Computed values

[DFT (r2SCAN)] EuPb (P4/mmm): shear modulus = 24.1 GPa, elastic modulus (E) = 59.9 GPa, Poisson's ratio = 0.24, theoretical density = 9.54 g/cm³, modulus of hydrostatic compression = 38.6 GPa, universal elastic anisotropy (A_U) = 0.16